At the r2SCAN meta-GGA level, IrHfBiO6 [P-31c] shows a states at Fermi level with spin-orbit coupling of 0.21 per eV per atom.